{"formula": "(1-10)-oriented triclinic Ba8BiRh7F40 surface", "sg": "P-1", "xc": "DFT-r2SCAN", "γ_surf [J/m²]": 0.67}
{"formula": "(001)-oriented tetragonal LaNiRuB2 surface", "sg": "I-4m2", "case": "top layer half a plane of La, then B", "xc": "DFT-r2SCAN", "γ_surf [J/m²]": 1.54}
{"formula": "Ba3SrAl2Os2O12", "sg": "Pn-3m", "case": "(111) surface", "xc": "DFT-r2SCAN", "remark": "may be polar", "γ_surf [J/m²]": 1.48}
{"formula": "Ti2Nb3Ru5", "sg": "C2/m", "case": "(100) surface, 6.5 Å film", "xc": "DFT-r2SCAN", "γ_surf [J/m²]": 2.57}